{"formula": "lead(II) selenide", "sg": "No. 139", "xc": "r2SCAN+rVV10 shifted to the HSE06 gap", "calculated onset above band gap [eV]": 0.68, "onset of direct absorption at 10 per μm [eV]": 2.07, "direct absorption at 589 nm [per μm]": 11, "efficiency of an ideal solar cell 0.5 μm thick by direct absorption [%]": 14.6}
{"formula": "YLa3S6", "sg": "No. 148", "xc": "r2SCAN+rVV10", "hole mass (in the ab plane) [m_e]": 1.7, "hole mass (along c) [m_e]": 5.9}
{"formula": "ε-gallium(II) selenide", "xc": "HSE06+SOC", "undoped carriers of each sign (900 K) [per cm³]": 7.5e+14}
{"formula": "AcTlSe2", "sg": "No. 166", "xc": "hybrid DFT (HSE06)", "calculated band gap [eV]": 2.41}
{"formula": "Sc2HfSi2", "sg": "P4/mbm", "xc": "DFT (r2SCAN)", "net moment [μB per atom]": 0.09}
{"formula": "praseodymium oxytelluride", "sg": "No. 139", "case": "point defect O_Te, optimal growth conditions for forming the defect", "xc": "r2SCAN with HSE06 band edges", "formation energy with Fermi level in mid gap [eV]": 1.97}
{"formula": "HgCs2B9Se9", "sg": "No. 2", "xc": "DFT (r2SCAN)", "bulk over shear modulus": 2.57, "longitudinal sound speed [km/s]": 2.17, "transverse sound speed [km/s]": 1.10, "mean sound speed [km/s]": 1.23, "Debye temperature [K]": 124, "minimum lattice thermal conductivity [W/(m K)]": 0.28}
{"formula": "rhodium metal", "sg": "No. 225", "case": "point defect Mn_Rh, 1/27 substitution", "xc": "DFT (PBEsol)", "substitution energy [eV]": -0.51}
{"formula": "Zn5Ba", "sg": "No. 191", "xc": "DFT (r2SCAN)", "energy of formation [eV per atom]": -0.18}
{"formula": "Bi2OTe2", "sg": "No. 12", "xc": "HSE06+D3(BJ)", "remark": "without LO-TO splitting", "top optical phonon [cm⁻¹]": 526}
{"formula": "OsNpCsO6", "sg": "No. 74", "xc": "DFT (r2SCAN)", "energy of formation [eV per atom]": -2.21}
{"formula": "Y2Si2O7(010)/GdNbO4(110) stack", "xc": "r2SCAN+rVV10 with HSE06 band edges", "remark": "4f levels left out", "valence offset (film less substrate) [eV]": 0.01, "conduction offset (film less substrate) [eV]": 1.44}
{"formula": "strontium metaniobate", "sg": "No. 14", "case": "point defect Ti_Nb, Wyckoff 4e, x = 0.48, y = 0.03, z = 0.36", "xc": "r2SCAN with HSE06 band edges", "emission width at 300 K (electron capture at charge 0) [eV]": 0.70}
{"formula": "ordered Ta1.75Nb0.25C", "sg": "No. 156", "case": "point defect N_C (site 4 of 4), 1/16 substitution", "xc": "r2SCAN+SOC", "remark": "doubtful", "substitution energy [eV]": -0.74}
{"formula": "CaLaAsSe", "sg": "R3m", "xc": "r2SCAN+rVV10", "energy above hull [meV/atom]": 67, "cohesive energy [eV/atom]": 5.07, "density [g/cm³]": 4.93}
{"formula": "AuSc4TeSe2", "sg": "P2/m", "xc": "DFT (r2SCAN)", "width of hyperbolic range [eV]": 0.00, "mean interband ε2 from 800 to 2500 nm": 25}
{"formula": "GaAl2", "sg": "Fddd", "xc": "DFT (r2SCAN)", "permittivity at 633 nm (ε1)": -62, "permittivity at 633 nm (ε2)": 25}
{"formula": "PdV2", "sg": "No. 129", "xc": "PET-OMat-S (machine-learned potential)", "energy of formation [eV per atom]": -0.18}
{"formula": "AuNi2Mg2Sc5", "sg": "No. 127", "xc": "DFT (r2SCAN)", "unscreened plasma energy of free electrons [eV]": 2.84, "least unscreened plasma energy over polarisations [eV]": 2.32, "lowest plasmon [eV]": 12.38, "plasmonic quality −ε1/ε2 at 633 nm": 0.30, "sunlight absorbed by an opaque piece [%]": 40, "daylight through a 10 nm film [%]": 33}
{"formula": "AgScZrS4", "sg": "Imma", "case": "at 600 K", "xc": "DFT (r2SCAN)", "frequency below which heat is carried in 100 nm grains (50%) [cm-1]": 44, "frequency below which heat is carried in 100 nm grains (90%) [cm-1]": 178}
{"formula": "SnIn2MgN4", "sg": "No. 121", "xc": "DFT (PBEsol)", "lowest optical phonon at the zone centre (negative if imaginary) [cm⁻¹]": 132.7}
{"formula": "Co5B2P", "sg": "No. 140", "xc": "DFT (r2SCAN)", "colour CIELAB (L*)": 77, "colour CIELAB (a*)": 1, "colour CIELAB (b*)": 6}
{"formula": "LiAcPt2Si2", "sg": "P-3m1", "xc": "DFT (r2SCAN)", "resistivity times mean free path along worst axis [×10⁻¹⁶ Ω m²]": 17.5}
{"formula": "ZnLiRbS2", "sg": "No. 119", "xc": "DFT (PBEsol)", "remark": "doubtful: it relaxed to a cell whose proportions differ from the given one's by over 8%", "mean electron mass [electron masses]": 0.25}
{"formula": "a-Si17.5Ta14.3O62.7N5.5", "xc": "a learned potential", "density [g/cm³]": 4.461, "number density [atoms/nm³]": 64.481, "mean coordination of the cations": 4.522}
{"formula": "Ga2Rb2Sb2O7", "sg": "No. 164", "xc": "DFT (r2SCAN)", "electrons per atom (filled shells, Rb 4p)": 6.0, "band centre from the valence band top (filled shells, Rb 4p) [eV]": -8.98, "electrons per atom (filled shells, Ga 4s)": 0.5, "band centre from the valence band top (filled shells, Ga 4s) [eV]": -5.47, "electrons per atom (filled shells, Ga 4p)": 0.8, "band centre from the valence band top (filled shells, Ga 4p) [eV]": -3.09}
{"formula": "Sc8P4S3", "sg": "No. 12", "xc": "DFT (r2SCAN)", "states at the Fermi level [per eV per atom]": 0.43}
{"formula": "AuPS2", "sg": "No. 6", "xc": "r2SCAN+rVV10", "hole density of states mass [m_e]": 3.4, "effective density of valence states at 300 K [per cm³]": 1.6e+20, "distance to the next valence band [eV]": 1.20}
{"formula": "MgAu2F8", "sg": "C2/m", "xc": "rVV10", "lowest optical phonon at the zone centre (negative if imaginary) [cm⁻¹]": 20.90}
{"formula": "BiPbPtO6", "sg": "No. 149", "xc": "BLYP", "lowest optical phonon at the zone centre (negative if imaginary) [cm⁻¹]": 57.02}
{"formula": "amorphous Ge23Sb11Se66", "xc": "r2SCAN+rVV10", "remark": "a learned potential made the glass; this method failed its lab check; its conductivities tend to be low", "Allen-Feldman thermal conductivity (600 K) [W/(m K)]": 0.146}
{"formula": "Sn3Cs2Cl8", "sg": "No. 12", "xc": "r2SCAN+rVV10", "band centre from the valence band top (filled shells, Cl 3p) [eV]": -2.51}